| Compound | Space group | Case | Functional | Result |
|---|---|---|---|---|
| orthorhombic Rb2CuTaS4 | Fddd | free holes | HSE06 with spin–orbit coupling | largest ratio of power factor to scattering time at 300 K 19 ×10¹⁰ W/(m K² s); largest ratio of power factor to scattering time at 600 K 34 ×10¹⁰ W/(m K² s); largest ratio of power factor to scattering time at 900 K 42 ×10¹⁰ W/(m K² s) |
| trigonal Fr3NaMn2Cl8 | P-3m1 | - | r²SCAN+U+rVV10 | magnetization M 0.00 μ_B/atom |